First-principles data

Calculations on ordered MgSe0.125Te0.875 [No. 42] (+1.5% biaxial strain in the (100) plane, other dimensions held) with WC yield a CBM effective mass of 0.17 mₑ. Calculations on electrons in the conduction band of thorium nitride bromide (ThNBr) [No. 129] with HSE06+SOC yield a thermoelectric power (TEP) at 900 K with doping of 1e+18 per cubic centimetre of -573 μV/K, a thermoelectric power (TEP) at 900 K with doping of 1e+19 per cubic centimetre of -376 μV/K, a thermoelectric power (TEP) at 900 K with doping of 1e+20 per cubic centimetre of -188 μV/K and a thermoelectric power (TEP) at 900 K with doping of 1e+21 per cubic centimetre of -49 μV/K. Calculations on MoV2S6 [R-3] with r²SCAN+rVV10 yield a second-order elastic constant C33 of 43.30 GPa, a second-order elastic constant C44 of 15.63 GPa and a VRH Poisson's ratio of 0.213. Calculations on HgZn3Se2Te2 [No. 156] with SevenNet-0+D3(BJ) (machine-learned potential) yield a frequency of the lowest Γ-point optical mode (negative values denote imaginary frequencies) of 22.19 cm⁻¹. Calculations on Sc4ZrRh [No. 123] with r2SCAN meta-GGA yield an electronic density of states at the Fermi level N(EF) of 0.99 per eV per atom. Calculations on K3Fe2(PO4)3 [No. 15] with r²SCAN+U yield a mean atoms-in-molecules (AIM) basin volume for K of 20.2 Å³, a mean atoms-in-molecules (AIM) basin volume for Fe of 8.3 Å³, a mean atoms-in-molecules (AIM) basin volume for P of 2.8 Å³ and a mean atoms-in-molecules (AIM) basin volume for O of 16.2 Å³. Calculations on In_Hg in CsNaHgS2 [No. 67] (1 in 6) with r2SCAN meta-GGA yield a theoretical largest spacing between adjacent energy levels near the Fermi level of 1.324 eV and a theoretical energy separation between the highest filled and lowest empty states of 0.679 eV. With r2SCAN meta-GGA, we obtain for Zn4S2SeTe [Amm2] a frequency of the lowest Γ-point optical mode (negative values denote imaginary frequencies) of 50.38 cm⁻¹. Calculations on EuInN [No. 129] with r2SCAN meta-GGA yield a mean atoms-in-molecules (AIM) basin volume for Eu of 18.3 Å³, a mean atoms-in-molecules (AIM) basin volume for In of 23.0 Å³ and a mean atoms-in-molecules (AIM) basin volume for N of 16.4 Å³. With PBEsol+SOC, we obtain for Rh3Tl2S2 [R-3m] an energy below which phonons contribute half of the electrical resistivity at 77 K of 9.7 meV. With HSE06 hybrid DFT, we obtain for Ag2CoIrTe4 [No. 10] (remark: doubtful) a theoretical energy band gap of 0.41 eV. Calculations on Sr3Au2Ga3 [No. 63] with r2SCAN meta-GGA yield a D(EF) with spin-orbit interaction of 0.72 per eV per atom.